Simulation summary

| Formula | Symmetry | Theory | Fermi-level density of states [per eV per atom] |
|---|---|---|---|
| Ba8NiAgAu2 | P2/m | r²SCAN | 0.80 |